Simulation summary

| Compound | Symmetry | Case | Theory | V/N [Å^3/atom] |
|---|---|---|---|---|
| Al3B5N5P3 | P3m1, #156 | - | rev-vdW-DF2 | 10.6 |
| CsFe(CO3)2 | R-3 | - | r2SCAN+U | 14.1 |
| Ga3InP2Sb2 | P-4m2, #115 | biaxially strained by -1% in the (001) plane | HSE | 25.5 |
| GaCr2V4 | R-3m, #166 | - | r²SCAN | 13.5 |